First-principles data

the Bethe-Salpeter equation (on r²SCAN's bands) predicts that YCuOS (No. 67) has a splitting between the lowest singlet and the lowest bright exciton of 0.000 meV and an energy spacing from the lowest singlet exciton (S1) to the first nondark one of 0.000 meV.